DFT results

When Nb2PtSe4S2 [C2/m] is calculated with r²SCAN+rVV10, the C11 is 40.0 GPa, the C12 is 12.2 GPa, the C13 is 19.6 GPa, the C22 is 150 GPa, the C23 is 27.6 GPa and the C33 is 150 GPa.

When Mg2Co10As3P [C2] is calculated with MACE-MPA-0 (machine-learned potential), the Voigt–Reuss–Hill shear modulus is 45.48 GPa, the aggregate Young's modulus Y (VRH) is 122.2 GPa, the νH is 0.344, the longitudinal wave speed cL in a polycrystal is 5.144 km/s, the vt (polycrystal) is 2.509 km/s and the θD^el is 358.4 K.

We ran r²SCAN on lanthanum cerium neodymium nitride (La3CeNd2N6) [C2/m] and found that its C_abs/V of a small sphere in water (400–700 nm) is 11 μm²/μm³ and its C_abs/V of a small sphere in water (700–1350 nm) is 10 μm²/μm³.

When intermetallic Au2CuAl [Cmmm] (on the lattice of Pd2CuAl) is calculated with r²SCAN-L, the near-Fermi-level density of states (DOS, window half-width ≈ 0.2 eV) is 0.248 states/eV per atom and the mean Fermi velocity ⟨vF⟩ is 11.10 10⁵ m/s.